YScZnGa (F4̄3m) was studied in r²SCAN, where its C11 equals 112 GPa, its C12 equals 58.5 GPa and its C44 equals 68.6 GPa.